Simulation summary

Zr$_{5}$In in Cmmm, No. 65; r2SCAN+D3(BJ); unit cell volume (12 atoms): 268.3 Å³
TiSi$_{2}$O$_{6}$ in C2, No. 5; DFT (PBE); unit cell volume (18 atoms): 275.3 Å³
lithium zinc germanate in Pmn2$_{1}$, No. 31; DFT (PBEsol); conventional cell volume: 171.7 Å³; number of formula units Z: 2
EuAg2GeSe4 in I222; r2SCAN+rVV10; conventional cell volume: 393.8 Å³; number of atoms in the cell: 16
CsNa$_{2}$As in R3m, No. 160; AM05; cell volume (hexagonal axes): 438.5 Å³; number of atoms in the cell: 12; volume per atom: 36.54 Å³
Ba$_{2}$MgO$_{3}$ in Fddd, No. 70; r2SCAN meta-GGA; cell volume V (96 atoms): 1714 Å³; volume per atom: 17.85 Å³
V$_{2}$O$_{3}$(SO$_{4}$)$_{2}$ in P2$_{1}$/c, No. 14; r2SCAN meta-GGA; unit-cell volume (Z = 4): 819.0 Å³
HfSiO4 in Cmmm; PET-OMat-S (machine-learned potential); cell volume: 124.1 Å³; number of formula units Z: 2